When PdGe (space group P63/mmc) is calculated with r2SCAN meta-GGA, the energy above hull is 98 meV/atom, the cohesive energy is 4.31 eV/atom, the states at Fermi level is 0.39 per eV per atom, the unenhanced Sommerfeld coefficient is 1.84 mJ/(mol K²) and the density is 8.83 g/cm³.
When NaTl2Cu2F6 (space group C2/m) is calculated with r2SCAN meta-GGA, the energy above hull is 132 meV/atom, the cohesive energy is 3.55 eV/atom, the states at Fermi level is 0.91 per eV per atom, the unenhanced Sommerfeld coefficient is 23.4 mJ/(mol K²), the density is 6.34 g/cm³ and the formation energy with spin-orbit coupling is -1.851 eV/atom.
We ran r2SCAN meta-GGA on LaYAlGe (space group Amm2) and found that its energy above hull is 60 meV/atom, its cohesive energy is 4.62 eV/atom, its states at Fermi level is 0.53 per eV per atom, its unenhanced Sommerfeld coefficient is 4.96 mJ/(mol K²) and its density is 5.22 g/cm³.
When RbTl2IrBr8 (space group P2/m) is calculated with r2SCAN+rVV10, the energy above hull is 71 meV/atom, the cohesive energy is 2.85 eV/atom, the states at Fermi level is 0.48 per eV per atom, the unenhanced Sommerfeld coefficient is 13.7 mJ/(mol K²), the density is 5.81 g/cm³ and the formation energy with spin-orbit coupling is -0.752 eV/atom.
We ran r2SCAN meta-GGA on Y4PdAl3 (space group P4/mmm) and found that its energy above hull is 42 meV/atom, its cohesive energy is 4.47 eV/atom, its states at Fermi level is 0.34 per eV per atom, its unenhanced Sommerfeld coefficient is 6.40 mJ/(mol K²) and its density is 4.92 g/cm³.
We ran r2SCAN meta-GGA on ScCoRuAl (space group F-43m) and found that its energy above hull is 54 meV/atom, its cohesive energy is 5.16 eV/atom, its states at Fermi level is 0.92 per eV per atom, its unenhanced Sommerfeld coefficient is 8.72 mJ/(mol K²) and its density is 6.80 g/cm³.
When Mg2IrGe (space group P63/mmc) is calculated with r2SCAN meta-GGA, the energy above hull is 0.0 meV/atom, the cohesive energy is 4.13 eV/atom, the states at Fermi level is 0.26 per eV per atom, the unenhanced Sommerfeld coefficient is 2.44 mJ/(mol K²), the density is 7.54 g/cm³ and the formation energy with spin-orbit coupling is -0.516 eV/atom.
We ran r2SCAN meta-GGA on Li4Ce3Ge4 (space group Immm) and found that its energy above hull is 0.0 meV/atom, its cohesive energy is 3.78 eV/atom, its states at Fermi level is 0.56 per eV per atom, its unenhanced Sommerfeld coefficient is 14.5 mJ/(mol K²) and its density is 5.44 g/cm³.